First-principles data

r2SCAN gives trigonal BiMgRbCl₆ [P312, trigonal] a volume of the conventional unit cell of 289.4 Å³ and a number of formula units Z of 1.
r2SCAN gives monoclinic KCa₂Nb₃O₁₀ (potassium calcium niobate) [P2₁, monoclinic] a volume of the conventional unit cell (32 atoms) of 440.0 Å³.
r2SCAN predicts that trigonal Ga₂MgO₂ [P3̄m1, trigonal] has a volume of the conventional unit cell (Z = 1) of 67.80 Å³.
r2SCAN+rVV10 gives monoclinic Si₂H₇NS [Cc, monoclinic] a volume of the conventional unit cell of 522.9 Å³ and a number of formula units Z of 4.
PET-MAD-S 1.6 (machine-learned potential) predicts that Ru3Al [Immm] has a volume of the conventional unit cell (Z = 2) of 108.1 Å³.
GFN1-xTB (tight binding) predicts that hexagonal B₄N₃P [P6̄m2, hexagonal] (remark: doubtful: it relaxed to a cell whose proportions differ from the given one's by over 8%) has a volume of the conventional unit cell of 83.98 Å³ and a number of formula units Z of 1.
HSE06+D3 predicts that orthorhombic ScOF (scandium oxyfluoride) [Pca2₁, orthorhombic] has a volume of the conventional unit cell of 145.8 Å³ and a number of atoms in the cell of 12.
HSE06 predicts that Na6CrO4(O2)2 [P21/m] has a volume of the conventional unit cell (30 atoms) of 430.5 Å³ and a volume per atom of 14.35 Å³.